crystal  space group  theory  bulk elastic modulus [GPa]
LiGa  Fd-3m  DFT (PBEsol)  48